Simulation summary

Formula; Space group; System; Method; Result
CoSn2; I4/mcm; -1.5% uniaxial strain along [110]; HSE06; theoretical band gap Eg 0.00 eV
orthorhombic K2CoSe2; Ibam; -; r2SCAN+rVV10; "effective mass of electrons along the crystallographic c axis 5.8 m_e; electron effective mass along the a axis 46 m_e; electron effective mass along the b axis 47 m_e"